We ran r²SCAN with HSE06 band edges on a Sc-on-Mg substitution in Al2MgS4 (space group Pnma, no. 62) (defect formation energy minimized over growth conditions) (remark: further charges may be stable) and found that its formation energy with Fermi level in mid gap is -0.48 eV.

When an O vacancy defect in RbH2PO3 (space group P21/c, no. 14) (defect on 4e at 0.33, 0.13, 0.76, at the chemical potentials of the phases the host would decompose to) is calculated with r²SCAN with HSE06 band edges (remark: further charges may be stable), the formation energy with Fermi level in mid gap is 0.32 eV.

We ran r²SCAN with HSE06 band edges on Ce on Na's site in Na2BeB2O5 (space group C2/c) (in the growth that favours it most) and found that its formation energy with Fermi level in mid gap is 0.59 eV.

We ran r²SCAN+rVV10 with HSE06 band edges on a Ba vacancy defect in BaGe2As2 (space group P42mc, no. 105) (2a site (0, 0, 0), most favorable growth conditions for the defect) and found that its formation energy with Fermi level in mid gap is 0.30 eV.